Within r²SCAN+rVV10, GaAuS₂ in P4₂/m (remark: doubtful: it includes the strain energy of another functional's geometry) is found to have a heat of formation of -0.5 eV per atom.
Mo₆ScSm₇O₃₀ in R3̄ (temperature: 300) was studied in Boltzmann equation in r²SCAN+U, where its κl,avg at room temperature from r²SCAN+U equals 1.52 W/(m·K), its smallest principal value of the lattice thermal conductivity tensor at room temperature from the Boltzmann transport equation with r²SCAN+U equals 1.47 W/(m·K), its lattice thermal conductivity anisotropy κ_max/κ_min at room temperature (r2SCAN+U, BTE) equals 1.10, its mode-averaged phonon linewidth normalized by frequency at room temperature in r2SCAN with a Hubbard U correction equals 3.6 % and its coherence fraction κC/κL at room temperature (r2SCAN+U, BTE) equals 40.95 %.
GaLa₂Sb₄ in P4̄m2 was studied in r²SCAN+rVV10, where its 4p-projected electron count per Ga site in the occupied bands equals 2.0, its 5s-projected electron count per Sb site in the occupied bands equals 1.5, its mean energy of the filled antimony 5s states measured from the Fermi level equals -9.49 eV, its 5p-projected electron count per Sb site in the occupied bands equals 3.4 and its mean energy of the filled antimony 5p states measured from the Fermi level equals -2.82 eV.
Within HSE06, Al₂CoTi in R3̄m is found to have a computed electronic band gap of 0.0 eV.
Within vdW-DF-C09, a (112̄0) thin film of ZrKTe₂ (thickness: approx. 8 Å, indexing: ordered cell, substitution: Cs for outermost K) is found to have an electronic density of states near the Fermi level (within about 0.2 eV) of 0.580 states/eV per atom.
Within r2SCAN, ThCa₂Te₂S₂ in Cmmm is found to have an electron effective mass m* of 0.38 mₑ.
Sr3Ge2As4 in P21/c was studied in r²SCAN+rVV10, where its static dielectric constant equals 16.
Within r2SCAN, Au₄Ag₄Cu in I4/mmm is found to have a mean Bader effective charge QB of Cu of 0.35 e, a mean Bader effective charge QB of Ag of 0.16 e and a mean Bader effective charge QB of Au of -0.25 e.
V₄LiO₁₀ in P1 was studied in r²SCAN+U, where its Vzz(Li) equals 0.10 ×10²¹ V/m², its asymmetry parameter of the electric field gradient at Li equals 0.89, its magnitude of the Li quadrupole coupling constant equals 0.097 MHz and its highest ν_NQR(Li) equals 0.054 MHz.
SnMnAgTe₃ in P2₁/m was studied in r²SCAN+rVV10, where its closest Mn–Te contact distance equals 2.73 Å, its closest Ag–Te contact distance equals 2.76 Å and its closest Sn–Te contact distance equals 3.08 Å.
Within r²SCAN+rVV10, PdBiCl₆ in C2/m is found to have an electron effective mass m* of 0.93 mₑ.
Nb2AuC in R-3m (+1.5% biaxial strain in the (10-10) plane, other dimensions held) was studied in PBEsol, where its lowest Γ-point phonon frequency excluding acoustic modes (imaginary reported as negative) equals 70.51 cm-1.